Calculated properties

Calculations on stannite-type Cu2HgGeTe4 with HSE06 yield a volume of 28.8 Å³/atom.
With r²SCAN+U, we obtain for orthorhombic Ba4CaCu2O6(CO3) (space group Amm2) a mean Bader charge (Ba) of 1.57 e, a mean Bader charge (Ca) of 1.53 e, a mean Bader charge (Cu) of 0.82 e, a mean Bader charge (C) of 2.31 e and a mean Bader charge (O) of -1.30 e.
Calculations on Ba vacancy in Ba3InSe4Br (space group I4/mcm) (site 8h at 0.15 0.65 0, in the growth that favours it most) with r²SCAN+rVV10 with HSE06 band edges (remark: further charges may be stable) yield a formation energy with Fermi level at valence band top (charge +2) of 0.07 eV, a formation energy with Fermi level at valence band top (charge 0) of 1.36 eV, a formation energy with Fermi level at valence band top (charge -1) of 2.08 eV and a formation energy with Fermi level at valence band top (charge -2) of 2.98 eV.
Calculations on monoclinic Na2Si3O7·H2O (space group P2_1/c) with r2SCAN yield a bulk modulus of 42 GPa.
With r2SCAN, we obtain for Ca2MoO5 (space group C2) (remark: signs depend on the cell's orientation) a Pockels coefficient (r63) of -0.04 pm/V and a Pockels coefficient (r41) of -0.04 pm/V.
Calculations on orthorhombic HfFeAl4 (space group Pmma) with r2SCAN yield an electrons per atom (filled shells, Hf 5d) of 3.1, a band centre from the Fermi level (filled shells, Hf 5d) of -2.69 eV, an electrons per atom (filled shells, Fe 3d) of 7.2, a band centre from the Fermi level (filled shells, Fe 3d) of -2.01 eV, an electrons per atom (filled shells, Al 3p) of 2.2 and a band centre from the Fermi level (filled shells, Al 3p) of -4.18 eV.
Calculations on MoCrNi6 (space group Fmmm) with r2SCAN yield an energy of formation of 0.04 eV/atom.
Calculations on monoclinic TlBiP2S6 (space group P2_1) with r2SCAN yield a powder d of 26.8 pm/V, a largest d with pump and harmonic polarised alike of 59.4 pm/V and a Miller ratio of 0.154 pm/V.